rock-salt barium oxide; PBE+SOC; unit-cell volume 174.8 Å³; number of formula units Z 4
Na2CuAs (Cmcm); DFT-r2SCAN; unit cell volume 331.0 Å³; number of atoms in the cell 16; volume per atom 20.69 Å³
Y5IrRhO12 (C2); SevenNet-0 (machine-learned potential); unit cell volume 512.6 Å³; number of atoms in the cell 38
KTlCl4 (I41/a); r2SCAN+rVV10; unit cell volume (Z = 4) 707.0 Å³
Te2Se (R3m); r2SCAN+D3(BJ); unit-cell volume (hexagonal axes) 277.4 Å³; number of formula units Z 3; volume per atom 30.82 Å³
TaCrCN (P3m1); SevenNet-0 (machine-learned potential); cell volume V 41.15 Å³; number of atoms in the cell 4
BaVN2 (P4/nmm); HISS; volume of the unit cell (8 atoms) 119.6 Å³
SrReO4F (C2/m); DFT-r2SCAN; volume of the unit cell 550.2 Å³; number of formula units Z 4
CsYCdBr6 (P312); PET-OMAD-S (machine-learned potential); cell volume V (Z = 1) 354.8 Å³
pseudobrookite magnesium dititanate; B3LYP; unit cell volume 368.3 Å³; number of atoms in the cell 32
TiPtS2Se2 (P-3m1); r2SCAN+rVV10; unit cell volume (6 atoms) 124.7 Å³
HfIn (Pnma); PET-MAD-S 1.6 (machine-learned potential); unit-cell volume (8 atoms) 175.5 Å³
Ge3Si (P3m1); DFT-r2SCAN; cell volume V (8 atoms) 176.9 Å³; volume per atom 22.11 Å³
AlCu3 (R-3m); DFT-r2SCAN; unit cell volume (hexagonal axes, Z = 3) 144.9 Å³
osbornite (titanium nitride); DFT-PBEsol; unit cell volume (Z = 4) 74.63 Å³; volume per atom 9.328 Å³
EuCu(SeO3)2 (C2/c); DFT-r2SCAN; unit-cell volume 592.8 Å³; number of atoms in the cell 40